Calculated properties

| Compound | Symmetry | System | Method | Remark | Result |
|---|---|---|---|---|---|
| AlB2-type MgB2 | P6/mmm | +1.5% uniaxial strain along [11-20] | HSE06 hybrid DFT | - | density of states within about 0.2 eV of the Fermi energy 0.189 states/eV per atom; Fermi velocity averaged over the Fermi surface 9.426 10⁵ m/s; E_strained − E_unstrained 2.181 meV/atom; applied uniaxial stress (σ > 0 for tension) 6.475 GPa |
| C2/c Ta₆S (101̄)/I4̄2m Zr₃GeO₈ (001) interface | - | - | r2SCAN+rVV10 | this method failed a lab check: work of separation | W_sep 2.44 J m⁻² |